Simulation summary

We ran r²SCAN shifted to the HSE06 gap on CuDy₃S₇Sn [P6₃] and found that its RI at 589 nm (polarization ⊥ c) is 2.79 and its c-axis refractive index at 589 nm is 2.76.
We ran r²SCAN+SOC on electrons in Zr3Pd4Bi4 [I-42m] (remark: The undoped crystal's own electrons and holes change the coefficient by 10 μV/K or more up to 10¹⁸ per cm³ at 600 K and up to 10¹⁹ at 900 K, and the second set's often at heavier doping and lower temperature too. Those values hang on the gap, and on giving electrons and holes the same relaxation time. HSE06 gives these bands a gap of 0.54 eV) and found that its S at carrier concentration 1e+18 cm⁻³ and T = 900 K is -125 μV/K, its S at carrier concentration 1e+19 cm⁻³ and T = 900 K is -243 μV/K, its S at carrier concentration 1e+20 cm⁻³ and T = 900 K is -258 μV/K and its S at carrier concentration 1e+21 cm⁻³ and T = 900 K is -134 μV/K.
We ran r²SCAN+SOC on CoO₆RaTe [C2] and found that its orbital moment of Co with magnetisation in the [1 0 −0.83] direction is 0.017 μ_B and its orbital moment μ_L of Co for b-axis magnetisation is 0.031 μ_B.
We ran r²SCAN+rVV10 with HSE06 band edges on La substituting for Hg in ordered Hg₀.₅Zn₀.₅Te [P4̄m2] and found that its donor level (+/0) above E_v is 0.96 eV and its donor level (+/0) below E_c is 0.00 eV.
When Mg₂O₄Zr [C2/m] is calculated with r²SCAN, quasi-harmonic to first order, the direction-averaged linear expansion coefficient α_L(300 K) computed with the r2SCAN functional is 7.6 ppm/K, the linear thermal expansivity α averaged from 300 K to 1000 K using the r2SCAN meta-GGA is 9.3 ppm/K, the Grüneisen γ (300 K, r²SCAN) is 1.29 and the thermal pressure coefficient αK_T at 300 K calculated with r²SCAN is 3.07 MPa/K.
We ran r²SCAN+rVV10 on a vertical TiNBr/PtTe₂ heterostructure of monolayers (remark: unreliable, as it has next to no gap) and found that its areal binding energy is 12.5 meV/Å², its interlayer distance is 3.61 angstrom and its interface dipole energy is 0.500 eV.
When Al2Ge2O7 [C2/c] is calculated with HSE06 with spin-orbit coupling where it matters, over all directions, the electron effective mass is 0.41 m_0.
When Cmce LaOS(201) grown on Fm3̄m RbI(110) is calculated with r²SCAN+rVV10 with HSE06 band edges, the valence band step from RbI to LaOS is 1.47 eV and the conduction band step from RbI to LaOS is -0.62 eV.
We ran r²SCAN on ordered Ba₀.₅Ca₀.₅Mg [P4/mmm] and found that its width of the hyperbolic region is 0.00 eV and its mean ε2 over 800–2500 nm (interband only, no Drude term) is 25.
When F-43m BN(110) on Pbca HfO2(010), fit 4 is calculated with r²SCAN+rVV10, the work of separation (WoS) is 1.79 J/m², the shortest nearest-neighbor distance across the interface is 1.47 angstrom and the interface dipole potential is 2.00 eV.
When AgAlO₂ [P6₃/mmc] (+3.38% shear, axes [112̄0] and [0001]) is calculated with OFR2, the calculated bandgap energy is 1.61 eV. As measured, unstrained AgAlO2 (β, cristobalite type) has a band gap of 2.83 eV.
When CuZn(110) on CaWO4(001) (scheelite structure) is calculated with r²SCAN+rVV10 with HSE06 band edges, the n-type Schottky barrier height is 1.30 eV.